DFT results

trigonal TaW4MoN6 (P3m1, trigonal), neutral missing N atom (site 3 of 6), supercell size: 48 atoms
functional: HSE06 hybrid DFT
average DOS within approximately ±0.4 eV of the Fermi level: 0.505 states/eV per atom

Y3Sc2Ga3O12 (Ia-3d)
functional: r2SCAN meta-GGA
average Bader charge of Y: 2.28 e
average Bader charge of Sc: 2.12 e
average Bader charge of Ga: 1.90 e
average Bader charge of O: -1.40 e

Li2CrOF5 (Cm), on the lattice of Li2MoOF5
functional: MVS
computed E_gap: 1.33 eV

BiOF (P4122)
functional: r2SCAN meta-GGA
formation energy: -1.83 eV atom⁻¹

orthorhombic As2O5, S atom occupying an O lattice site, 4a (0.21, 0.22, 0.25)
functional: r²SCAN with HSE06 band edges
emission linewidth at 300 K for electron capture by the +1 charge state: 0.63 eV

orthorhombic Ca4CuAl3 (Pmm2, orthorhombic)
functional: r2SCAN meta-GGA
volume-normalised absorption cross-section of a small spherical particle in water over 400–700 nm: 37 μm²/μm³
volume-normalised absorption cross-section of a small spherical particle in water over 700–1350 nm: 5.9 μm²/μm³

monoclinic YNi3P2 (C2/m, monoclinic)
functional: r2SCAN meta-GGA
optical reflectivity R at 450 nm: 41 %
optical reflectivity R at 550 nm: 44 %
optical reflectivity R at 633 nm: 46 %
optical reflectivity R at 650 nm: 46 %

monoclinic K2TlPaSe4 (P2/m, monoclinic)
functional: HSE06 hybrid DFT
computed E_gap: 1.58 eV

Er4Co3B16 (Pmm2), double counting: fixed, bands: r2scan, kelvin: 600, wavelength: 5000
functional: r²SCAN+DMFT at 600 K with a fixed double counting, paramagnetic, from the conductivity under 0.5 eV
plasma energy from the DMFT conductivity integrated up to 0.5 eV: 3.23 eV

monoclinic Sr2Zn2Sn (C2/m, monoclinic)
functional: r2SCAN meta-GGA
λ at the reflectance dip: 630 nm
R at the reflectance dip: 48 %

orthorhombic Zr4SiC2 (Cmcm, orthorhombic)
functional: r2SCAN meta-GGA
stiffness matrix element C44: 105 GPa
stiffness matrix element C55: 122 GPa
stiffness matrix element C66: 143 GPa

(001)-oriented tetragonal Sr5Co2N4 surface (P4/ncc, tetragonal), top layer 4 Sr, then 4 N
functional: r2SCAN meta-GGA
remark: The ionisation energy lies outside the usual range, so it may be wrong
outward displacement of the outermost Sr atoms relative to the slab centre: 0.07 Å